{"compound": "CaN2", "space_group": "I4/mmm", "method": "r²SCAN", "colour CIELAB (L*)": 78, "colour CIELAB (a*)": 10, "colour CIELAB (b*)": -4, "colour CIELAB (C*)": 11}
{"compound": "Ta4Ni2C", "space_group": "Fd-3m", "method": "r²SCAN", "colour CIELAB (L*)": 77, "colour CIELAB (a*)": 1, "colour CIELAB (b*)": 1, "colour CIELAB (C*)": 1}
{"compound": "Hf3ZrCu2", "space_group": "P4mm", "method": "r²SCAN", "colour CIELAB (L*)": 78, "colour CIELAB (a*)": 1, "colour CIELAB (b*)": -4, "colour CIELAB (C*)": 4}
{"compound": "HfZrRu2", "space_group": "P4/mmm", "method": "r²SCAN", "colour CIELAB (L*)": 76, "colour CIELAB (a*)": 2, "colour CIELAB (b*)": 3, "colour CIELAB (C*)": 4}